First-principles data

Y8PtTe4Se3 [R-3m] was studied in HSE06, where its calculated band gap equals 0.00 eV.

Ca2B8O13(OH)2 [#2] was studied in r2SCAN, where its shear modulus equals 36.1 GPa, its Young's modulus equals 90.6 GPa, its Poisson ratio equals 0.25, its density equals 2.58 g/cm³, its hydrostatic bulk modulus equals 53.2 GPa and its universal anisotropy index equals 2.0.

Electrons in Ti(PO4)F [#15] was studied in r2SCAN + spin-orbit coupling, where its Seebeck coefficient at 300 K (doping 1e+18 per cm³) equals -685 μV/K, its Seebeck coefficient at 300 K (doping 1e+19 per cm³) equals -488 μV/K, its Seebeck coefficient at 300 K (doping 1e+20 per cm³) equals -293 μV/K and its Seebeck coefficient at 300 K (doping 1e+21 per cm³) equals -122 μV/K.

Within r2SCAN, LaMg4Ag2 [#65] is found to have an interband ε2 (0.5 eV) of 87, an interband ε2 (0.75 eV) of 43, an interband ε2 (1 eV) of 22, an interband ε2 (1.25 eV) of 24, an interband ε2 (1.5 eV) of 20 and an interband ε2 (2 eV) of 12.

The Ga_Si–O_C center in 4H-SiC was studied in HSE06 (remark: shallow levels aren't counted), where its highest stable charge equals 1 e and its lowest stable charge equals -1 e.

Y5Cu4In [#123] was studied in r2SCAN, where its plasma frequency equals 4.22 eV, its rms Fermi velocity equals 4.84 ×10⁵ m/s, its resistivity times mean free path equals 14.2 ×10⁻¹⁶ Ω m², its lowest plasma frequency equals 3.71 eV, its highest plasma frequency equals 4.46 eV and its resistivity times mean free path along best axis equals 12.6 ×10⁻¹⁶ Ω m².

Within HSE06, TiPtRu2 [P4/mmm] is found to have a lowest optical phonon at the zone centre (negative if imaginary) of 118.4 cm⁻¹.

Holes in Ag2CdSnSeS3 [#8] was studied in r2SCAN + spin-orbit coupling (remark: The undoped crystal's own electrons and holes change the coefficient by 10 μV/K or more up to 10¹⁸ per cm³ at 600 K and up to 10¹⁹ at 900 K, and the second set's often at heavier doping and lower temperature too. Those values, of which some even have their sign reversed, hang on the gap, and on giving electrons and holes the same relaxation time. r2SCAN usually makes a gap too narrow. HSE06 gives these bands a gap of 1.14 eV), where its highest power factor over relaxation time (with a coefficient of at least 100 microvolt per K, 300 K) equals 13 ×10¹⁰ W/(m K² s).

Ba2MgWO6 (111) [Fm-3m] with a GaN (11-20) [P63mc] overlayer was studied in r2SCAN+rVV10, where its work of separation equals 1.19 J/m², its shortest distance across equals 1.93 Å and its interface dipole equals 2.76 eV.

SrCuAu [#187] was studied in r2SCAN, where its width of hyperbolic range equals 0.00 eV and its mean interband ε2 from 800 to 2500 nm equals 17.

Within r2SCAN, K2Ca2Si2O7 [#162] is found to have an energy above hull of 11 meV/atom, a cohesive energy of 5.65 eV/atom and a density of 3.10 g/cm³.

Within r2SCAN+D4+SOC, InGa3Al2As6 [#25] (remark: doubtful: it includes the strain energy of another functional's geometry) is found to have a formation energy of -0.48 eV per atom.

B2PAs [#122] (under uniaxial strain of -1.5% in the [110] direction) was studied in r2SCAN+D3(BJ), where its lowest optical phonon at the zone centre (negative if imaginary) equals 224.7 cm⁻¹, its mean electronic relative permittivity equals 9.090 and its long-wavelength refractive index (mean over directions) equals 3.015.

Within r2SCAN+rVV10, Cs3AuBr [Ama2] is found to have a field gradient Vzz (Br) of -0.56 ×10²¹ V/m², a field gradient's asymmetry (Br) of 0.75, a quadrupole coupling size (Br) of 4.18 MHz and a highest NQR line (Br) of 2.27 MHz.

K2Cu2GeBr6 [#12] was studied in r2SCAN+rVV10, where its energy above hull equals 71 meV/atom, its cohesive energy equals 3.05 eV/atom and its density equals 3.88 g/cm³.

Within r2SCAN, La14MgAl [P4/mmm] is found to have an elastic constant (C11) of 56.3 GPa, an elastic constant (C12) of 8.5 GPa, an elastic constant (C13) of 19.8 GPa, an elastic constant (C33) of 38.6 GPa, an elastic constant (C44) of 21.8 GPa and an elastic constant (C66) of 11.6 GPa.

Within r2SCAN, ScHf2Pd2 [#127] is found to have a formation energy of -0.55 eV per atom.

TiTa2Mo5 [I4/mmm] was studied in HISS+SOC, where its calculated band gap equals 0.00 eV.

Within r2SCAN with HSE06 band edges, Sc3Pt on amorphous HfSiO4 (remark: a learned potential made the glass; doubtful) is found to have a hole barrier of 5.058 eV.

Within r2SCAN+D3(BJ), stibnite Sb2S3 (+0.75% shear, axes [001] and [010]) is found to have an electron effective mass of 0.41 electron masses.

Within r2SCAN with HSE06 band edges, the point defect F_O in Sc3Ga5O12 [#230] (growth conditions giving the lowest defect formation energy) (remark: further charges may be stable) is found to have a formation energy with Fermi level at valence band top (charge +1) of -2.75 eV.

Within mBEEF, Ru7Ag [#42] is found to have a density of states within about 0.2 eV of the Fermi level of 0.995 states/eV per atom.

Within r2SCAN, Sc5Ni2Ag [#140] is found to have an electrons outside the atoms per formula unit of 0.08.

Within r2SCAN, HfZrRh2Sb2 [#160] is found to have an energy above hull of 0.0 meV/atom, a cohesive energy of 5.77 eV/atom, a density of 9.64 g/cm³ and a formation energy with spin-orbit coupling of -1.094 eV/atom.